Simulation summary

With AM05, we obtain for TiVN in P4/nmm a D(E) averaged from about 0.4 eV below to about 0.4 eV above EF of 0.517 states/eV per atom.

Calculations on InSb4Te7 in P-3m1 with r²SCAN+D3(BJ) yield a D(E) averaged from about 0.4 eV below to about 0.4 eV above EF of 0.232 states/eV per atom.

With PBEsol, we obtain for La4Pt2Pd6Al7Ni in Amm2 (middle pair) a D(E) averaged from about 0.4 eV below to about 0.4 eV above EF of 0.723 states/eV per atom and a pairwise interaction energy ΔE_int (positive = repulsive) of -0.050 eV.

Calculations on Sc2AlN in P63/mmc with TASK yield a D(E) averaged from about 0.4 eV below to about 0.4 eV above EF of 0.448 states/eV per atom.

Calculations on a sheet of H2CoO2 (spins up-up-down) with PBEsol yield a D(E) averaged from about 0.4 eV below to about 0.4 eV above EF of 0.672 states/eV per atom, a spin polarisation in the vicinity of the Fermi level of -23.92 % and a maximum spin magnetic moment on a single atom of 2.514 Bohr magnetons.

Calculations on a Sn-on-Al substitution in ScTiCu4GaAl in P4/mmm (1 of 4 replaced) with HSE06 yield a D(E) averaged from about 0.4 eV below to about 0.4 eV above EF of 0.238 states/eV per atom.

Calculations on an Al-on-Ga substitution in MgAu2Ga in P63/mmc (1 of 8 replaced) with r²SCAN yield a D(E) averaged from about 0.4 eV below to about 0.4 eV above EF of 0.201 states/eV per atom.

Calculations on a Br-on-S substitution (site 2 of 5) in Hf4S5Se2Te in Cm (1 of 20 replaced) with MS-PBEl yield a D(E) averaged from about 0.4 eV below to about 0.4 eV above EF of 0.228 states/eV per atom.